DFT results

Task: estimate the PET-OMAD-S (machine-learned potential) result for TaSi7C8 in P3m1.
Answer: unit-cell volume (Z = 1) 173.1 Å³

Q: What does GGA-PBE give for rock-salt NaCl in Fm-3m?
A: The cell volume V is 183.6 Å³, the number of atoms in the cell is 8 and the volume per atom is 22.95 Å³.

Q: What does r2SCAN+rVV10 give for orthorhombic Pb3ZrO5 in Pca21, orthorhombic?
A: The volume of the conventional unit cell (72 atoms) is 1233 Å³.

Q: What does r2SCANh give for rhombohedral MgTiO2 in R3m, rhombohedral?
A: The volume of the unit cell (hexagonal axes, Z = 3) is 111.8 Å³.

Q: What does GGA-PBEsol give for trigonal Sc3Cu2 in P-3m1, trigonal?
A: The conventional cell volume is 95.14 Å³ and the number of atoms in the cell is 5.

Q: What does r2SCAN+rVV10 give for monoclinic CaAgZn in C2/m, monoclinic?
A: The volume of the unit cell (12 atoms) is 257.0 Å³ and the volume per atom is 21.42 Å³.

Task: estimate the r²SCAN result for monoclinic Tl8YBi7O16 in P2, monoclinic.
Answer: cell volume V 693.8 Å³ and number of atoms in the cell 32

Q: What does r2SCAN+rVV10 give for monoclinic Ra2P2S6 in P21/c, monoclinic?
A: The conventional cell volume (Z = 2) is 525.4 Å³.

Q: What does GGA-PBEsol give for trigonal Ga5AlN4P2 in P3m1, trigonal?
A: The unit cell volume is 166.3 Å³ and the number of atoms in the cell is 12.

Q: What does r2SCAN+U give for cubic Cs2MgMnF6 in Fm-3m, cubic?
A: The conventional cell volume (40 atoms) is 617.2 Å³.

Q: What does GGA-PBE give for B2 CoFe?
A: The unit cell volume is 22.96 Å³, the number of atoms in the cell is 2 and the volume per atom is 11.48 Å³.

Q: What does GGA-PBE give for tetragonal Au4HfS4 in I-42m, tetragonal?
A: The volume of the unit cell (Z = 2) is 418.7 Å³.

Task: estimate the GGA-PBEsol result for orthorhombic PtAu5 in Cmmm, orthorhombic.
Answer: cell volume V 199.6 Å³ and number of atoms in the cell 12

Q: What does r²SCAN give for tetragonal Mo5SiAs2 in I4/mcm, tetragonal?
A: The unit-cell volume is 472.0 Å³ and the number of formula units Z is 4.

Q: What does r²SCAN give for cubic barium magnesium rhenium oxide in Fm-3m, cubic?
A: The volume of the unit cell is 528.4 Å³, the number of formula units Z is 4 and the volume per atom is 13.21 Å³.

Q: What does GGA-PBEsol give for hexagonal Mg4Pt2GaSi in P-6m2, hexagonal?
A: The volume of the conventional unit cell is 137.2 Å³, the number of formula units Z is 1 and the volume per atom is 17.15 Å³.

Q: What does r²SCAN give for hexagonal BaPdSn in P63/mmc, hexagonal?
A: The unit cell volume is 184.8 Å³, the number of formula units Z is 2 and the volume per atom is 30.80 Å³.

Q: What does r2SCAN+rVV10 give for La3AsNS in P21/m?
A: The conventional cell volume is 328.2 Å³, the number of atoms in the cell is 12 and the volume per atom is 27.35 Å³.

Task: estimate the r2SCAN+rVV10 result for tetragonal BaCuAlSi2 in I-4m2, tetragonal.
Answer: unit cell volume 196.5 Å³ and number of atoms in the cell 10

Task: estimate the PET-OMat-S+D3(BJ) (machine-learned potential) result for SiCl3 in R-3.
Answer: unit cell volume (hexagonal axes, 24 atoms) 706.6 Å³ and volume per atom 29.44 Å³

Task: estimate the r²SCAN result for tetragonal FeCo3Pt2 in P4/mmm, tetragonal.
Answer: volume of the unit cell (6 atoms) 76.02 Å³ and volume per atom 12.67 Å³

Q: What does GGA-PBEsol give for SrCa2PSb in P4mm?
A: The cell volume V is 168.2 Å³ and the number of formula units Z is 1.

Task: estimate the DFT-LDA result for cubic RuPtGa2 in Fm-3m, cubic.
Answer: unit-cell volume (Z = 4) 216.6 Å³

Q: What does r²SCAN give for trigonal Mo3MnGa2C2 in P3m1, trigonal?
A: The conventional cell volume is 102.4 Å³, the number of formula units Z is 1 and the volume per atom is 12.80 Å³.